Crystal	Symmetry	Theory	Result
cubic Sr₄P₂Se	Fd3̄m, #227	r²SCAN+rVV10	elastic constant (C11) 40.8 GPa; elastic constant (C12) 31.8 GPa; elastic constant (C44) 13.7 GPa
orthorhombic Hf₃NbGa₂	Cmmm, #65	r2SCAN	elastic constant (C44) 67.5 GPa; elastic constant (C55) 92.3 GPa; elastic constant (C66) 52.9 GPa